## Mo2N (I41/amd), dilute Mn solute
r2SCAN results
remark: it replaces Mo
solution enthalpy at the solid solubility limit: 0.18 eV
change in volume on solute incorporation: -0.8 Å³ per solute atom
impurity magnetic moment: 3.3 Bohr magnetons

## Sr2IrO4 (I41/acd), dilute Co solute
r2SCAN results
remark: it replaces Ir
solution enthalpy at the solid solubility limit: 0.09 eV
change in volume on solute incorporation: -6.4 Å³ per solute atom

## alpha-Ta2C (P-3m1), dilute Rh solute
r2SCAN results
remark: it replaces Ta
solution enthalpy at the solid solubility limit: 1.99 eV
change in volume on solute incorporation: -3.3 Å³ per solute atom

## BaAu3Ge (P4/nmm), dilute solid solution of niobium
r2SCAN results
remark: it replaces Au
solution enthalpy at the solid solubility limit: 1.83 eV
change in volume on solute incorporation: 6.6 Å³ per solute atom
impurity magnetic moment: 1.0 Bohr magnetons

## WRu3 (P-6m2), dilute solid solution of silicon
r2SCAN results
remark: it replaces W
solution enthalpy at the solid solubility limit: 0.41 eV
change in volume on solute incorporation: -3.5 Å³ per solute atom

## NbGe2 (P6222), dilute P solute
r2SCAN results
remark: it replaces Ge
solution enthalpy at the solid solubility limit: 0.93 eV
change in volume on solute incorporation: -2.9 Å³ per solute atom

## Nb4N5 (I4/m), dilute Al solute
r2SCAN results
remark: it replaces Nb
solution enthalpy at the solid solubility limit: 1.07 eV
change in volume on solute incorporation: -3.3 Å³ per solute atom

## VCr2C (Cmcm), dilute solid solution of copper
r2SCAN results
remark: it replaces V
solution enthalpy at the solid solubility limit: 0.70 eV
change in volume on solute incorporation: -0.3 Å³ per solute atom

## Mg5Pd2 (P6_3/mmc), dilute solid solution of germanium
r2SCAN results
remark: it replaces Pd
solution enthalpy at the solid solubility limit: 0.08 eV
change in volume on solute incorporation: 4.2 Å³ per solute atom

## beta-ditantalum nitride, dilute solid solution of tin
r2SCAN results
remark: it replaces Ta
solution enthalpy at the solid solubility limit: 3.42 eV
change in volume on solute incorporation: 4.6 Å³ per solute atom

## B2 FeCo, dilute solid solution of ruthenium
r2SCAN results
remark: it replaces Co
solution enthalpy at the solid solubility limit: 0.37 eV
change in volume on solute incorporation: 4.4 Å³ per solute atom
impurity magnetic moment: 1.1 Bohr magnetons

## Tb4Sb3 (I-43d), dilute solid solution of tungsten
r2SCAN+rVV10 results
remark: it replaces Sb
solution enthalpy at the solid solubility limit: 2.04 eV
change in volume on solute incorporation: -0.3 Å³ per solute atom

## antiperovskite Sc3SnC, dilute solid solution of magnesium
r2SCAN results
remark: it replaces Sn
solution enthalpy at the solid solubility limit: -0.25 eV
change in volume on solute incorporation: 4.4 Å³ per solute atom
maximum binding energy between the solute and a neighbouring vacancy: -0.38 eV

## Ca2RhCu3 (R-3m), dilute Al solute
r2SCAN results
remark: it replaces Cu
solution enthalpy at the solid solubility limit: 0.63 eV
change in volume on solute incorporation: 5.7 Å³ per solute atom

## V12Al3C8 (P6_3/mcm), dilute solid solution of phosphorus
r2SCAN results
remark: it replaces Al
solution enthalpy at the solid solubility limit: 1.13 eV
change in volume on solute incorporation: -3.7 Å³ per solute atom

## TiBi2 (Fddd), dilute Si solute
r2SCAN results
remark: it replaces Bi
solution enthalpy at the solid solubility limit: 2.18 eV
change in volume on solute incorporation: -12.2 Å³ per solute atom

## rocksalt vanadium nitride, dilute solid solution of tungsten
r2SCAN results
remark: it replaces V
solution enthalpy at the solid solubility limit: 0.81 eV
change in volume on solute incorporation: 4.5 Å³ per solute atom

## ScSbSe (P4/nmm), dilute solid solution of manganese
r2SCAN results
remark: it replaces Sc
solution enthalpy at the solid solubility limit: 0.37 eV
change in volume on solute incorporation: -0.1 Å³ per solute atom
impurity magnetic moment: 4.3 Bohr magnetons

## η2-CuAl, dilute solid solution of palladium
r2SCAN results
remark: it replaces Cu
solution enthalpy at the solid solubility limit: 0.15 eV
change in volume on solute incorporation: 4.3 Å³ per solute atom

## Ti5Si3 (P63/mcm), dilute Mg solute
r2SCAN results
remark: it replaces Ti
solution enthalpy at the solid solubility limit: 0.72 eV
change in volume on solute incorporation: 3.1 Å³ per solute atom